According to vdW-DF2, TaCl5 in C2/m has a volume of the conventional unit cell of 2041 Å³ and a number of formula units Z of 12.
According to revPBE+D3, θ-Al₂O₃ has a cell volume of 189.0 Å³ and a number of atoms in the cell of 20.
According to r²SCAN, MgAl2HfO6 in P-3m1 has a unit cell volume of 104.9 Å³ and a number of atoms in the cell of 10.
At the r²SCAN level, hexagonal NiPtSn₂ in P6̄m2 shows a cell volume of 149.0 Å³, a number of atoms in the cell of 8 and a volume per atom of 18.62 Å³.
At the r²SCAN+rVV10 level, orthorhombic OsO₂F in P2₁2₁2₁ shows a cell volume V of 194.4 Å³ and a number of formula units Z of 4.
According to r²SCAN, half-Heusler TiPtSn has a volume of the unit cell (Z = 4) of 237.1 Å³ and a volume per atom of 19.76 Å³.
According to HSE06+D3, Hg2I2ClF in Cm has a unit cell volume (12 atoms) of 367.3 Å³ and a volume per atom of 30.61 Å³.
At the LDA level, BCT-ZnO shows a volume of the unit cell of 94.36 Å³ and a number of formula units Z of 4.